First-principles data

wurtz-stannite CdLi2SiS4, (110) facet, Cd-terminated, with S beneath, from the bulk band edges / r²SCAN / conduction band minimum below the vacuum level 2.96 eV
chalcopyrite ZnSiSb2, (110) facet, ZnSiSb2-terminated, with ZnSiSb2 beneath, from the bulk band edges / r²SCAN+rVV10 / conduction band minimum below the vacuum level 3.88 eV
calcium ferrite-type CaAl2O4 [Pnma], (100) surface, ending in Ca over O, from the bulk band edges / r²SCAN / conduction band minimum below the vacuum level -0.52 eV
BaSO4 [Pnma], (001) surface, 10.7 Å film / r²SCAN+D3(BJ) / conduction band minimum below the vacuum level 0.79 eV
orthorhombic Cu2Rb3Cl7 [Ccce], (110) facet, terminated by Cl (out of RbCl2), with RbCl (out of RbCl2) and Cl beneath, from the bulk band edges / HSE / conduction band minimum below the vacuum level 5.11 eV
monoclinic bismuth dioxide [C2/c], (100) facet, terminated by a half layer of Bi, with O beneath, from the bulk band edges / HSE / conduction band minimum below the vacuum level 3.88 eV
orthorhombic iridium tetrafluoride [Fdd2], (001) facet, terminated by 2 F, with IrF2 beneath, from the bulk band edges / HSE / conduction band minimum below the vacuum level 8.77 eV
TmP5 [P21/m], (10-2) surface, ending in half a plane of P over TmP2, from the bulk band edges / r²SCAN (remark: 4f levels left out) / conduction band minimum below the vacuum level 4.92 eV
trigonal tripotassium sodium disulfate [P-3m1], (0001) facet, terminated by a half layer of Na, with K beneath, from the bulk band edges / HSE / conduction band minimum below the vacuum level -1.87 eV
orthorhombic K2HgCl4·H2O [Pbam], (001) facet, K2Cl2-terminated, with HgO beneath, from the bulk band edges / HSE / conduction band minimum below the vacuum level 2.73 eV
double perovskite strontium aluminum tantalate, (111) facet, terminated by a half layer of Al, with SrO3 beneath, from the bulk band edges / r²SCAN / conduction band minimum below the vacuum level 0.50 eV
orthorhombic AlMgF5 [Immm], (010) facet, F-terminated, with MgAlF3 beneath, from the bulk band edges / r²SCAN / conduction band minimum below the vacuum level 2.00 eV
Nd2(C2O4)3·6H2O [P-1], (001) surface, ending in H over CO, from the bulk band edges / r²SCAN+rVV10 (remark: 4f levels left out) / conduction band minimum below the vacuum level 1.83 eV
orthorhombic ScCuSrTe2S [Cmcm], (011) facet, Cu-terminated, with Te beneath, from the bulk band edges / r²SCAN / conduction band minimum below the vacuum level 4.40 eV
rhombohedral GaAuS2 [R-3m], (11-20) facet, 3.6 Å film / r²SCAN / conduction band minimum below the vacuum level 3.66 eV
tetragonal NbRbFr2Te4 [I-42m], (100) facet, 9.2 Å film / HSEsol (remark: doubtful: the cells may differ in a second way, such as a distortion that only some of them made, so their differences needn't come from the stated change) / conduction band minimum below the vacuum level 3.31 eV
La3InS6 [P21212], (010) surface, ending in half a plane of In over S, from the bulk band edges / r²SCAN / conduction band minimum below the vacuum level 4.89 eV
monoclinic tin selenohypodiphosphate [P21/c], (010) facet, Se-terminated, with a half layer of Se and Sn beneath, from the bulk band edges / r²SCAN+rVV10 / conduction band minimum below the vacuum level 4.23 eV
rhombohedral Cr3AlMn2Se8 [R-3m], (01-12) facet, terminated by a half layer of Mn, with 2 Se and AlCr beneath, from the bulk band edges / HSE / conduction band minimum below the vacuum level 4.61 eV
Rb2MnCl4 [I4/mmm], (001) surface, ending in Cl over Rb, from the bulk band edges / HSE / conduction band minimum below the vacuum level 0.75 eV
perovskite lanthanum indate, (001) facet, terminated by 2 O, with O beneath, from the bulk band edges / HSE / conduction band minimum below the vacuum level 2.05 eV
tetragonal SnMgK2Te4 [I-42m], (100) facet, 17.1 Å film / HSE / conduction band minimum below the vacuum level 4.03 eV
tetragonal Cd2OTe [I-42d], (110) facet, 6.1 Å film / r²SCAN / conduction band minimum below the vacuum level 4.24 eV
monoclinic PtMgLa2O6 [P21/c], (111) facet, O-terminated, with 3 O beneath, from the bulk band edges / r²SCAN / conduction band minimum below the vacuum level 3.00 eV